DFT results

Within DFT (r2SCAN), Ta2V3Ga (R-3m) is found to have a formation energy from the elements of -0.2 eV/atom. Within DFT (r2SCAN), Zr2VNi9 (P4/mmm) is found to have a (ρλ)_max (worst transport axis) of 60.0 ×10⁻¹⁶ Ω m² and a spin polarization of the current of -2 %. Within hybrid DFT (HSE06), VGeP (P4/nmm) (on the lattice of TaGeP) is found to have a N(E) within ~0.2 eV of E_F of 0.184 states/eV per atom. Within r²SCAN+rVV10, amorphous Si0.59Ca0.18Mg0.15B0.08O0.53N0.73 (remark: a learned potential made the glass) is found to have a bond length averaged over all bonds of 1.944 Å and an energy of formation ΔE_f of -1.914 eV/atom. Within r²SCAN with HSE06's shift, amorphous Ge38Sb14Te48 (remark: a learned potential made the glass) is found to have a n (λ = 1550 nm) of 5.098. VRuPtAu (Pmmm) was studied in DFT (r2SCAN) (remark: doubtful), where its lowest optical-branch frequency at the BZ center (negative for an imaginary mode) equals 92.63 cm⁻¹. Within r²SCANh+SOC, RbIBr2 (R-3m) is found to have a calculated band-gap energy of 2.7 eV. PaRuGa2 (P2_1/m) was studied in DFT (r2SCAN), where its unscreened Drude plasma energy equals 2.97 eV, its unscreened plasma energy (minimum over polarisation directions) equals 2.13 eV, its lowest plasmon energy ħω_pl equals 17.32 eV, its absorptance averaged over the solar spectrum in the opaque limit equals 46 %, its fraction of daylight transmitted by a 10-nm-thick film equals 16 % and its spectral width of the indefinite-permittivity range equals 0.00 eV. Within r²SCAN with spin–orbit coupling, C15H9ClO (P2_1) is found to have a hole-band spin splitting of 0.00 meV and a conduction-band spin splitting of 0.00 meV. Ca2NiScPO3 (P4/nmm) was studied in DFT (r2SCAN), where its magnetic moment equals 0.0 μB per atom. hafnium oxysulfide (210) (P2_13) was studied in DFT (r2SCAN), where its specific surface energy equals 1.1 J m⁻². Within r²SCAN+rVV10, amorphous As8Se87S5 (at.%) (remark: a learned potential made the glass) is found to have a harmonic vibrational heat capacity per unit mass at 500 K of 0.321 J g⁻¹ K⁻¹ and a harmonic vibrational heat capacity per unit mass at 600 K of 0.323 J g⁻¹ K⁻¹. Within DFT (r2SCAN), Y3Mg2Pt3 (P6_3/mcm) is found to have a principal EFG component V_zz at the Y site of 4.63 ×10²¹ V/m², a η_Q(Y) of 0.58, a principal EFG component V_zz at the Mg site of -0.14 ×10²¹ V/m², a η_Q(Mg) of 0.00, a magnitude of e²qQ/h at the Mg site of 0.664 MHz and a highest pure quadrupole resonance frequency of magnesium of 0.199 MHz. Within DFT (r2SCAN), Ti2Au2In (P4/mbm) is found to have a 11 component of the elastic stiffness tensor in Voigt notation of 186 GPa, a 12 component of the elastic stiffness tensor in Voigt notation of 105 GPa, a 13 component of the elastic stiffness tensor in Voigt notation of 101 GPa, a 33 component of the elastic stiffness tensor in Voigt notation of 177 GPa, a 44 component of the elastic stiffness tensor in Voigt notation of 65.5 GPa and a 66 component of the elastic stiffness tensor in Voigt notation of 57.6 GPa. Pt5Cu4Al (P4/mmm) was studied in DFT (r2SCAN), where its L* value equals 83, its CIELAB red-green coordinate a* equals 1, its b* (CIELAB color) equals 7 and its metric chroma C*_ab equals 7. Within HSE06 with spin–orbit coupling, p-type conduction in Be2TeSe (P-4m2) is found to have a Seebeck coefficient at room temperature and a carrier concentration of 1e+18 cm⁻³ of 366 μV/K, a Seebeck coefficient at room temperature and a carrier concentration of 1e+19 cm⁻³ of 188 μV/K, a Seebeck coefficient at room temperature and a carrier concentration of 1e+20 cm⁻³ of 90 μV/K and a Seebeck coefficient at room temperature and a carrier concentration of 1e+21 cm⁻³ of 32 μV/K. Within hybrid DFT (HSE06), FeAlO3 (R3c) is found to have a calculated smallest direct gap of 3.90 eV. boron trifluoride (P2_1/c) was studied in r²SCAN+rVV10, where its hull distance equals 0.0 meV per atom, its crystal binding energy relative to isolated atoms equals 5.26 eV/atom and its mass density equals 2.25 g/cm3. In the lab, BF3 (phase not stated) shows a density of 1.87 g/cm³ (143 K, solid, relative density). HgZn2S2Se (Imm2) was studied in SCAN+rVV10, where its atomic volume equals 22 Å^3/atom. TiV2Se4 (C2/m) was studied in DFT (r2SCAN), where its r.m.s. amplitude of vibration of selenium parallel to the a axis at 298 K equals 0.083 Å, its Se rms displacement from equilibrium along b, ⟨u_b²⟩^(1/2), at 298 K equals 0.080 Å and its rms displacement of Se along c at 298 K equals 0.080 Å. HfNb2CN2 (Immm) was studied in optB88-vdW, where its atomic volume equals 11 Å^3/atom. BaCuN (P4_2/mmc) was studied in r²SCAN+rVV10, where its formation energy from the elements equals -0.4 eV/atom. An O interstitial defect in Co3Ta2Te10 (C2/m) was studied in r²SCAN+rVV10, where its single-atom oxygen binding energy in the host equals 1.84 eV, its effective volume of one added oxygen atom equals 25.1 Å3 and its net cell magnetic moment change ΔM for one added O atom equals 0.00 μ_B. TaRh (P2_1/m) was studied in DFT (LDA), where its calculated band-gap energy equals 0.0 eV. Experimentally, TaRh (phase not stated) has a band gap of 0 eV (a metal, no gap).